DFT results

PuCuSbH (P3m1, trigonal) | r2SCAN shifted to the HSE06 gap | computed absorption onset energy minus bandgap: 0.51 eV | direct absorption onset at α = 10 μm⁻¹: 1.08 eV | α_direct at λ = 589 nm: 34 per μm | theoretical maximum power conversion efficiency of a 0.5 μm thick solar cell from direct absorption: 10.4 %
SrLa3NiCoO8 (Pm, monoclinic) | r2SCAN+U shifted to the HSE06 gap | computed absorption onset energy minus bandgap: 0.20 eV | direct absorption onset at α = 10 μm⁻¹: 2.38 eV | α_direct at λ = 589 nm: 0.00 per μm | theoretical maximum power conversion efficiency of a 0.5 μm thick solar cell from direct absorption: 15.2 %
K6MoP4 (P6_3mc, hexagonal) | r2SCAN+rVV10 shifted to the HSE06 gap | computed absorption onset energy minus bandgap: 0.14 eV | direct absorption onset at α = 10 μm⁻¹: 1.96 eV | α_direct at λ = 589 nm: 36 per μm | theoretical maximum power conversion efficiency of a 0.5 μm thick solar cell from direct absorption: 27.0 %
CuScS2 (R3m, rhombohedral) | r2SCAN shifted to the HSE06 gap | computed absorption onset energy minus bandgap: 1.06 eV | direct absorption onset at α = 10 μm⁻¹: 2.73 eV | α_direct at λ = 589 nm: 0.00 per μm | theoretical maximum power conversion efficiency of a 0.5 μm thick solar cell from direct absorption: 5.0 %
AgNiCl2F3 (C2/c, monoclinic) | r2SCAN+U shifted to the HSE06 gap | computed absorption onset energy minus bandgap: 0.18 eV | direct absorption onset at α = 10 μm⁻¹: 1.79 eV | α_direct at λ = 589 nm: 21 per μm | theoretical maximum power conversion efficiency of a 0.5 μm thick solar cell from direct absorption: 26.2 %
Sr7Mn7O20 (P2/m, monoclinic) | r2SCAN+U shifted to the HSE06 gap | computed absorption onset energy minus bandgap: 0.21 eV | direct absorption onset at α = 10 μm⁻¹: 2.09 eV | theoretical maximum power conversion efficiency of a 0.5 μm thick solar cell from direct absorption: 19.6 %
KCe(NH2)4 (C2/c) | r2SCAN shifted to the HSE06 gap | computed absorption onset energy minus bandgap: 0.61 eV | direct absorption onset at α = 10 μm⁻¹: 6.23 eV | α_direct at λ = 589 nm: 0.00 per μm | theoretical maximum power conversion efficiency of a 0.5 μm thick solar cell from direct absorption: 1.1 %
Tl2PuTa3O12 (R-3m, rhombohedral) | r2SCAN shifted to the HSE06 gap | computed absorption onset energy minus bandgap: 0.38 eV | direct absorption onset at α = 10 μm⁻¹: 3.17 eV | α_direct at λ = 589 nm: 0.00 per μm | theoretical maximum power conversion efficiency of a 0.5 μm thick solar cell from direct absorption: 6.4 %
Na2ThUN4 (P2/m, monoclinic) | r2SCAN shifted to the HSE06 gap with spin–orbit coupling | computed absorption onset energy minus bandgap: 0.33 eV | direct absorption onset at α = 10 μm⁻¹: 3.02 eV | α_direct at λ = 589 nm: 0.095 per μm | theoretical maximum power conversion efficiency of a 0.5 μm thick solar cell from direct absorption: 14.6 %
CsPuCl6 (C2/m, monoclinic) | r2SCAN+rVV10 shifted to the HSE06 gap | computed absorption onset energy minus bandgap: 0.24 eV | direct absorption onset at α = 10 μm⁻¹: 2.91 eV | α_direct at λ = 589 nm: 0.00 per μm | theoretical maximum power conversion efficiency of a 0.5 μm thick solar cell from direct absorption: 13.0 %
NaBa2TcN4 (Pmmn, orthorhombic) | r2SCAN shifted to the HSE06 gap | computed absorption onset energy minus bandgap: 0.10 eV | direct absorption onset at α = 10 μm⁻¹: 3.38 eV | α_direct at λ = 589 nm: 0.00 per μm | theoretical maximum power conversion efficiency of a 0.5 μm thick solar cell from direct absorption: 12.5 %
CsRuH2Cl8 (C2/m, monoclinic) | r2SCAN+rVV10 shifted to the HSE06 gap | computed absorption onset energy minus bandgap: 0.05 eV | direct absorption onset at α = 10 μm⁻¹: 1.83 eV | α_direct at λ = 589 nm: 12 per μm | theoretical maximum power conversion efficiency of a 0.5 μm thick solar cell from direct absorption: 27.3 %
AgPdF3 (P2_1/m, monoclinic) | r2SCAN shifted to the HSE06 gap | computed absorption onset energy minus bandgap: 0.52 eV | direct absorption onset at α = 10 μm⁻¹: 3.37 eV | α_direct at λ = 589 nm: 0.00 per μm | theoretical maximum power conversion efficiency of a 0.5 μm thick solar cell from direct absorption: 7.2 %
C26H20N2O2S4 (P-1, triclinic) | r2SCAN+rVV10 shifted to the HSE06 gap | computed absorption onset energy minus bandgap: 0.04 eV | direct absorption onset at α = 10 μm⁻¹: 2.27 eV | α_direct at λ = 589 nm: 0.00 per μm | theoretical maximum power conversion efficiency of a 0.5 μm thick solar cell from direct absorption: 17.7 %
NpI4 (C2/c, monoclinic) | r2SCAN+rVV10 shifted to the HSE06 gap | computed absorption onset energy minus bandgap: 0.05 eV | direct absorption onset at α = 10 μm⁻¹: 2.26 eV | α_direct at λ = 589 nm: 7.3 per μm | theoretical maximum power conversion efficiency of a 0.5 μm thick solar cell from direct absorption: 28.7 %
Ca3In2N4 (C2/c, monoclinic) | r2SCAN shifted to the HSE06 gap | computed absorption onset energy minus bandgap: 0.08 eV | direct absorption onset at α = 10 μm⁻¹: 3.06 eV | α_direct at λ = 589 nm: 1.7 per μm | theoretical maximum power conversion efficiency of a 0.5 μm thick solar cell from direct absorption: 22.2 %
OsBr6Cl2 (P2_1/c, monoclinic) | r2SCAN+rVV10 shifted to the HSE06 gap | computed absorption onset energy minus bandgap: 0.17 eV | direct absorption onset at α = 10 μm⁻¹: 1.49 eV | α_direct at λ = 589 nm: 7.1 per μm | theoretical maximum power conversion efficiency of a 0.5 μm thick solar cell from direct absorption: 28.7 %
Fe8SiO12 (P21/m) | r2SCAN+U shifted to the HSE06 gap | computed absorption onset energy minus bandgap: 0.00 eV | direct absorption onset at α = 10 μm⁻¹: 1.46 eV | theoretical maximum power conversion efficiency of a 0.5 μm thick solar cell from direct absorption: 31.9 %
NaLiRuF6 (C2/c, monoclinic) | r2SCAN shifted to the HSE06 gap | computed absorption onset energy minus bandgap: 0.02 eV | direct absorption onset at α = 10 μm⁻¹: 6.12 eV | α_direct at λ = 589 nm: 0.00 per μm | theoretical maximum power conversion efficiency of a 0.5 μm thick solar cell from direct absorption: 3.9 %
Cs2AgBr3Cl (Amm2, orthorhombic) | r2SCAN+rVV10 shifted to the HSE06 gap | computed absorption onset energy minus bandgap: 0.06 eV | direct absorption onset at α = 10 μm⁻¹: 1.42 eV | α_direct at λ = 589 nm: 0.00 per μm | theoretical maximum power conversion efficiency of a 0.5 μm thick solar cell from direct absorption: 17.8 %
CrZr6I12 (R-3, rhombohedral) | r2SCAN+rVV10 shifted to the HSE06 gap | computed absorption onset energy minus bandgap: 0.18 eV | direct absorption onset at α = 10 μm⁻¹: 2.66 eV | α_direct at λ = 589 nm: 0.12 per μm | theoretical maximum power conversion efficiency of a 0.5 μm thick solar cell from direct absorption: 16.6 %
Nb2Se9 (C2/c) | r2SCAN+rVV10 shifted to the HSE06 gap | computed absorption onset energy minus bandgap: 0.09 eV | direct absorption onset at α = 10 μm⁻¹: 2.22 eV | α_direct at λ = 589 nm: 6.9 per μm | theoretical maximum power conversion efficiency of a 0.5 μm thick solar cell from direct absorption: 29.1 %
Pb4SeS3 (R-3m) | r2SCAN+rVV10 shifted to the HSE06 gap | computed absorption onset energy minus bandgap: 0.16 eV | direct absorption onset at α = 10 μm⁻¹: 1.93 eV | α_direct at λ = 589 nm: 14 per μm | theoretical maximum power conversion efficiency of a 0.5 μm thick solar cell from direct absorption: 22.4 %
Li4CrMoO6 (C2, monoclinic) | r2SCAN+U shifted to the HSE06 gap | computed absorption onset energy minus bandgap: 0.08 eV | direct absorption onset at α = 10 μm⁻¹: 3.21 eV | α_direct at λ = 589 nm: 1.1 per μm | theoretical maximum power conversion efficiency of a 0.5 μm thick solar cell from direct absorption: 14.8 %